Simulation summary

LiTlSeO4 (space group P63) by r²SCAN shifted to the HSE06 gap -> direct absorption onset at α = 1 μm⁻¹ 5.49 eV, calculated energy difference ΔE (absorption onset minus band gap) 0.10 eV, direct absorption onset at α = 10 μm⁻¹ 5.57 eV, direct absorption coefficient at 589 nm 0.00 per μm, ideal solar cell efficiency η (thickness L = 0.5 μm, direct absorption) 0.0 %
trigonal Cs3KCo2Br8 (space group P-3m1) by r²SCAN+U+rVV10 shifted to the HSE06 gap -> direct absorption onset at α = 1 μm⁻¹ 4.33 eV, calculated energy difference ΔE (absorption onset minus band gap) 0.12 eV, direct absorption onset at α = 10 μm⁻¹ 4.58 eV, direct absorption coefficient at 589 nm 0.00 per μm, ideal solar cell efficiency η (thickness L = 0.5 μm, direct absorption) 0.0 %
rhombohedral CaPb3Br8 (space group R-3m) by r²SCAN+rVV10 shifted to the HSE06 gap -> direct absorption onset at α = 1 μm⁻¹ 3.92 eV, calculated energy difference ΔE (absorption onset minus band gap) 0.20 eV, direct absorption onset at α = 10 μm⁻¹ 4.77 eV, direct absorption coefficient at 589 nm 0.00 per μm, ideal solar cell efficiency η (thickness L = 0.5 μm, direct absorption) 0.1 %
2H-AlN by r²SCAN shifted to the HSE06 gap -> direct absorption onset at α = 1 μm⁻¹ 5.67 eV, calculated energy difference ΔE (absorption onset minus band gap) 0.07 eV, direct absorption onset at α = 10 μm⁻¹ 6.51 eV, direct absorption coefficient at 589 nm 0.00 per μm, ideal solar cell efficiency η (thickness L = 0.5 μm, direct absorption) 0.0 %
GdCrF6 (space group R-3) by r²SCAN+U shifted to the HSE06 gap -> direct absorption onset at α = 1 μm⁻¹ 5.98 eV, calculated energy difference ΔE (absorption onset minus band gap) 0.12 eV, direct absorption onset at α = 10 μm⁻¹ 8.62 eV, direct absorption coefficient at 589 nm 0.00 per μm, ideal solar cell efficiency η (thickness L = 0.5 μm, direct absorption) 0.0 %
triclinic C13H28N2O13 (space group P1) by r²SCAN+rVV10 shifted to the HSE06 gap -> direct absorption onset at α = 1 μm⁻¹ 7.35 eV, calculated energy difference ΔE (absorption onset minus band gap) 0.38 eV, direct absorption onset at α = 10 μm⁻¹ 7.53 eV, direct absorption coefficient at 589 nm 0.00 per μm, ideal solar cell efficiency η (thickness L = 0.5 μm, direct absorption) 0.0 %